Computed values

Compound & Space group & Case & Method & Remark & Result & measured \\
\hline
Pbcn AlTaO4(010) on C2/m In2Ge2O7(010) & - & - & r2SCAN+rVV10 & - & work of separation 1.58 J/m²; shortest distance across 1.81 Å; interface dipole 0.119 eV & - \\
Sr12Ag6Al & Im-3 & - & r²SCAN & - & nearest neighbours (Ag–Ag) 2.77 Å; nearest neighbours (Sr–Ag) 3.18 Å; nearest neighbours (Sr–Al) 3.88 Å & - \\
(20$\bar{2}$1)-oriented beta-diniobium nitride surface & - & - & r²SCAN & - & work function 3.4 eV & - \\
orthorhombic AgTlSe & Pnma, orthorhombic & holes in the valence band & HSE06+SOC & - & Seebeck coefficient at 900 K (doping 1e+18 per cm³) 563 μV/K; Seebeck coefficient at 900 K (doping 1e+19 per cm³) 510 μV/K; Seebeck coefficient at 900 K (doping 1e+20 per cm³) 317 μV/K; Seebeck coefficient at 900 K (doping 1e+21 per cm³) 145 μV/K & - \\
orthorhombic NbVN$_{2}$ & Pmm2, orthorhombic & - & GGA-PBEsol & - & lowest optical phonon at the zone centre (negative if imaginary) 263.7 cm⁻¹ & - \\
orthorhombic W$_{3}$ZrB$_{4}$ & Pmm2, orthorhombic & - & GGA-PBEsol & - & density of states within about 0.2 eV of the Fermi level 0.335 states/eV per atom; shear modulus (Hill average) 190.0 GPa; Young's modulus (Hill average) 469.4 GPa; Poisson's ratio (Hill average) 0.235; longitudinal speed of sound in a polycrystal 6.475 km/s; transverse speed of sound in a polycrystal 3.809 km/s & - \\
tetragonal Zr$_{9}$S$_{2}$ & I4$_{1}$/amd, tetragonal & calculated at 300 K & r²SCAN & - & frequency below which heat is carried in 100 nm grains (50%) 58 cm-1; frequency below which heat is carried in 100 nm grains (90%) 135 cm-1 & - \\
Rb2Li3F5 & Ibam & - & r2SCAN+SOC & - & valence spin splitting 0.00 meV; valence spin splitting coefficient α 0.00 eV Å; conduction spin splitting 0.00 meV; conduction spin splitting coefficient α 0.00 eV Å & - \\
monoclinic Sc$_{6}$CP$_{2}$Se$_{3}$ & C2/m, monoclinic & - & r²SCAN & - & interband ε2 (0.5 eV) 8.0; interband ε2 (0.75 eV) 4.8; interband ε2 (1 eV) 3.0; interband ε2 (1.25 eV) 2.0; interband ε2 (1.5 eV) 2.2; interband ε2 (2 eV) 4.6 & - \\
monoclinic RhIn$_{7}$Ca$_{4}$O$_{16}$ & Pm, monoclinic & - & r²SCAN & - & volume 12 Å³ per atom & - \\
(114)-oriented tetragonal CdMg$_{3}$Te$_{4}$ surface & P$\bar{4}$m2, tetragonal & top layer CdMg3Te4, then CdMg3Te4, from the bulk band edges & HSE & - & surface ionization energy 6.2 eV & - \\
monoclinic thallium tribromide (TlBr$_{3}$) & C2/m, monoclinic & - & r2SCAN+rVV10 & - & energy above hull 0.0 meV/atom; cohesive energy 2.28 eV/atom; density 5.72 g/cm³; formation energy with spin-orbit coupling -0.560 eV/atom & TlBr3 (phase not stated): formation enthalpy -59 kcal/mol (298 K) \\
monoclinic La$_{6}$N$_{5}$S & C2/m, monoclinic & - & r²SCAN & - & bulk modulus 118 GPa & - \\
monoclinic Zn$_{2}$MgO$_{3}$ & Cc, monoclinic & holes in the valence band & r2SCAN+SOC & - & Seebeck coefficient at 600 K (doping 1e+18 per cm³) 799 μV/K; Seebeck coefficient at 600 K (doping 1e+19 per cm³) 601 μV/K; Seebeck coefficient at 600 K (doping 1e+20 per cm³) 404 μV/K; Seebeck coefficient at 600 K (doping 1e+21 per cm³) 214 μV/K & - \\
In0.0625Al0.0625Ga0.875P/Al0.625Ga0.375As on GaAs(001) & - & - & HSE06+SOC & - & electron barrier from the first layer into the second 0.247 eV; hole barrier from the first layer into the second 0.011 eV; computed first layer's gap 1.697 eV; computed second layer's gap 1.955 eV & - \\
monoclinic Sn$_{4}$S$_{3}$Te & C2/m, monoclinic & - & PET-OMAD-S (machine-learned potential) & - & formation energy -0.4 eV per atom & - \\
Cs2PtCl4F2 & I4/mmm & - & r2SCAN+rVV10 & - & quadrupole coupling size (Cl) 51.8 MHz; highest NQR line (Cl) 25.9 MHz; field gradient Vzz (F) 22.1 ×10²¹ V/m²; field gradient's asymmetry (F) 0.00 & - \\
monoclinic Mn$_{2}$CaO$_{4}$ & P2$_{1}$/m, monoclinic & - & r2SCAN+U & - & mean Bader basin volume (Ca) 12.7 Å³; mean Bader basin volume (Mn) 8.1 Å³; mean Bader basin volume (O) 14.4 Å³ & - \\
P63/m Nb3Te4(10-10) on R-3c LaAlO3(11-20), fit 2 & - & - & r2SCAN+rVV10 & this method failed a lab check: work of separation & work of separation 1.40 J/m² & - \\
tetragonal TlIBr & I4/mmm, tetragonal & - & r2SCAN+rVV10 & - & gap slope with pressure -37.8 meV/GPa; computed gap slope with log volume 0.56 eV; computed least direct gap slope with log volume 0.23 eV; hydrostatic bulk modulus 14.9 GPa & - \\
Sc8IrIn2 & Immm & - & r²SCAN & - & states at the Fermi level per eV per atom of its element (Sc 3d) 0.77; states at the Fermi level per eV per atom of its element (Ir 5d) 0.11; states at the Fermi level per eV per atom of its element (In 5s) 0.009; states at the Fermi level per eV per atom of its element (In 5p) 0.15 & - \\
tetragonal Mg$_{4}$BaSi$_{3}$ & P4/mmm, tetragonal & - & r²SCAN & - & rms displacement along one axis at 298 K (Ba) 0.092 Å; rms displacement along one axis at 298 K (Mg) 0.097 Å; rms displacement along one axis at 298 K (Si) 0.086 Å & - \\
monoclinic Cu$_{2}$PdCa$_{8}$ & Cm, monoclinic & - & r²SCAN & - & states at the Fermi level per eV per atom of its element (Ca 3d) 0.55; states at the Fermi level per eV per atom of its element (Pd 4d) 0.078; states at the Fermi level per eV per atom of its element (Cu 3d) 0.048 & - \\
orthorhombic V$_{8}$La$_{4}$Li$_{6}$NaO$_{24}$ & Pmm2, orthorhombic & - & r²SCAN & - & largest atomic moment 1.02 μB; magnetisation 0.00 T; size of the spin polarisation at Fermi level 0.00 %; lead of parallel spins over the best other order -26 meV per magnetic atom & - \\